| Compound | Symmetry | experimental value | Functional | Result |
|---|---|---|---|---|
| LaCrO3 | Pnma | density = 6.7 g/cm³ | r2SCAN+U | energy above hull 0.0 meV/atom; density 6.73 g/cm³ |
| Ba2VF8 | C2/m | - | r2SCAN+U | energy above hull 24 meV/atom; density 4.67 g/cm³ |
| K3As2Br9 | No. 176 | - | r2SCAN+rVV10 | energy above hull 0.0 meV/atom; cohesive energy 2.73 eV/atom; density 3.74 g/cm³ |
| BiCu2GaSe4 | I-42m | - | r2SCAN+rVV10 | energy above hull 89 meV/atom; cohesive energy 3.44 eV/atom; density 6.18 g/cm³; formation energy with spin-orbit coupling -0.334 eV/atom |